DFT results

BeAl<sub>2</sub>SiP<sub>4</sub> in #7
functional: DFT-r2SCAN
unit cell volume: 297.3 Å³
number of formula units Z: 2

WCrO<sub>6</sub> in #123
functional: DFT-PBE
unit cell volume (8 atoms): 104.9 Å³
volume per atom: 13.12 Å³

AuAgCu<sub>6</sub>In<sub>4</sub> in #156
functional: mBEEF
volume of the unit cell (12 atoms): 189.5 Å³
volume per atom: 15.79 Å³

In<sub>2</sub>AlGaSbAs<sub>3</sub> in #160
functional: MACE-MPA-0 (machine-learned potential)
volume of the unit cell (hexagonal axes): 678.0 Å³
number of atoms in the cell: 24

KLaZrTiO<sub>6</sub> in #216
functional: LAK
cell volume: 530.6 Å³
number of formula units Z: 4

Zr3TaGe2 in P-3m1
functional: DFT-r2SCAN
unit-cell volume (Z = 1): 113.3 Å³

Sc<sub>8</sub>B<sub>8</sub>N<sub>3</sub>Cl in #156
functional: DFT-r2SCAN
unit cell volume: 223.4 Å³
number of formula units Z: 1
volume per atom: 11.17 Å³

CrCoNi<sub>2</sub>S<sub>4</sub> in #111
functional: DFT-PBEsol
cell volume (Z = 1): 133.0 Å³

NiAgCu<sub>2</sub> in #11
functional: EAM (force field)
cell volume (8 atoms): 106.9 Å³

MgCdCu<sub>2</sub>O<sub>4</sub> in #6
functional: PET-OMat-S (machine-learned potential)
cell volume (8 atoms): 102.5 Å³

LiBeSb in P63mc
functional: r2SCAN+rVV10
volume of the unit cell (Z = 2): 100.7 Å³
volume per atom: 16.78 Å³

Zn<sub>2</sub>NiSeO<sub>6</sub> in #15
functional: r2SCAN+U
conventional cell volume: 420.8 Å³
number of atoms in the cell: 40

Ba<sub>2</sub>Mg<sub>2</sub>Sb<sub>2</sub>O in #194
functional: r2SCAN+rVV10
unit cell volume (Z = 2): 395.9 Å³
volume per atom: 28.28 Å³

Hf7ZrC2N2 in Pmm2
functional: DFT-PBEsol
unit cell volume: 186.9 Å³
number of formula units Z: 1
volume per atom: 15.57 Å³

SnSi<sub>3</sub>O<sub>8</sub> in #71
functional: DFT-PBE
conventional cell volume (24 atoms): 220.2 Å³

SnCd<sub>2</sub>S<sub>2</sub>Se in #107
functional: SevenNet-0 (machine-learned potential)
remark: doubtful: it relaxed to a cell whose proportions differ from the given one's by over 8%
unit cell volume (12 atoms): 289.8 Å³
volume per atom: 24.15 Å³